Computed values

Compound; Symmetry; Method; Remark; Result
orthorhombic Ag6 Bi1 Cs12 Ta5 Te24; F222; r²SCAN+rVV10; -; "volume of the conventional unit cell 7716 Å³; number of formula units Z 4; volume per atom 40.19 Å³"
tetragonal In1 Mn2 Pd5; P4/mmm; r²SCAN; -; "unit cell volume 123.0 Å³; number of atoms in the cell 8"
BaAl2HfO6; P4/mmm; GGA-PBEsol; -; "unit cell volume 103.3 Å³; number of formula units Z 1"
LaMg2Cu2; I4/mmm; MACE-MPA-0 (machine-learned potential); -; "unit-cell volume 214.8 Å³; number of formula units Z 2"
monoclinic Cr2 Na2 Se6 Sn1; C2/m; r²SCAN; -; unit cell volume (22 atoms) 517.7 Å³
rhombohedral Fe1 La2 O6 Sc1; R-3; GGA-PBE; not the ground state; "unit-cell volume (hexagonal axes) 389.6 Å³; number of formula units Z 3"
Ca2CdGeO5; Pmm2; DFT-LDA; -; "volume of the unit cell (9 atoms) 169.8 Å³; volume per atom 18.86 Å³"
hexagonal N3 Tc4 W1; P-6m2; r²SCAN; -; volume of the unit cell (8 atoms) 87.52 Å³
trigonal Ga2 O6 Sc1 Y1; P-3; MACE-MPA-0 (machine-learned potential); -; "unit cell volume 358.9 Å³; number of formula units Z 3; volume per atom 11.96 Å³"
Sr2Pd2Au2As2BiSb; Imma; GGA-PBEsol; -; "cell volume V (40 atoms) 915.8 Å³; volume per atom 22.89 Å³"
ZnTe; F-43m; LAK; -; "cell volume 240.2 Å³; number of atoms in the cell 8; volume per atom 30.03 Å³"
tetragonal ordered LiTlHg₀.₅Cd₀.₅S₂; P-4m2; r²SCAN; -; cell volume (10 atoms) 232.7 Å³
tetragonal In1 Rh2 Ti1; I4/mmm; r²SCAN; -; "unit-cell volume (Z = 2) 123.8 Å³; volume per atom 15.47 Å³"
rhombohedral Co1 Li2 O4 Rh1; R-3m; r²SCAN+rVV10; -; "volume of the unit cell (hexagonal axes) 205.7 Å³; number of atoms in the cell 24"
SrAl; P63/mmc; GGA-PBEsol; -; unit cell volume (Z = 4) 286.3 Å³
Co2PdNb4S12; C2/m; r²SCAN; -; "unit cell volume (38 atoms) 752.4 Å³; volume per atom 19.80 Å³"